Calculated properties

Crystal & Symmetry & Theory & Result \\
\hline
orthorhombic TaNbN2 & Pmma, #51 & HSE06 & unit-cell volume 83.77 Å³; number of formula units Z 2 \\
Y3Sn2 & P4/mbm & r2SCAN & unit-cell volume 285.5 Å³; number of atoms in the cell 10; volume per atom 28.55 Å³ \\
monoclinic Cs2TeBr3Cl3 & Cm, #8 & HSE12 & unit-cell volume (Z = 2) 663.4 Å³ \\
B2 ScAl & - & r2SCAN & unit-cell volume 38.28 Å³; number of atoms in the cell 2 \\
triclinic Ag4Ta7VF48 & P1, #1 & r2SCAN+D4 & unit-cell volume (60 atoms) 859.2 Å³; volume per atom 14.32 Å³ \\
hexagonal TaSSe & P6_3mc, #186 & vdW-DF-C09 & unit-cell volume (6 atoms) 119.4 Å³ \\
hexagonal Sc3Ti4 & P6_3/m, #176 & r2SCAN & unit-cell volume 285.3 Å³; number of atoms in the cell 14 \\
zinc-blende gallium monoarsenide & - & LDA & unit-cell volume 175.8 Å³; number of atoms in the cell 8 \\
hexagonal Y4Si9 & P-6, #174 & r2SCAN+rVV10 & unit-cell volume 783.1 Å³; number of atoms in the cell 39; volume per atom 20.08 Å³ \\
monoclinic HfZrSi4C6 & Cm, #8 & MACE-MPA-0 (machine-learned potential) & unit-cell volume 287.8 Å³; number of formula units Z 2 \\
monoclinic Al3BAs2P2 & Cm, #8 & PET-MAD-S 1.6 (machine-learned potential) & unit-cell volume (Z = 2) 309.2 Å³ \\
hexagonal ScMg3Ag2 & P6_3/mmc, #194 & r2SCAN & unit-cell volume 240.8 Å³; number of formula units Z 2 \\
RuPdNi2Si2 & P4mm & WC & unit-cell volume 73.52 Å³; number of formula units Z 1 \\
monoclinic NaSbI4 & C2/m, #12 & r2SCAN+rVV10 & unit-cell volume (12 atoms) 463.9 Å³ \\
orthorhombic TaCo3Si5 & Imm2, #44 & MACE-MPA-0 (machine-learned potential) & unit-cell volume (Z = 2) 249.5 Å³ \\
orthorhombic GdNi4Si & Cmmm, #65 & r2SCAN & unit-cell volume 161.2 Å³; number of formula units Z 2; volume per atom 13.43 Å³ \\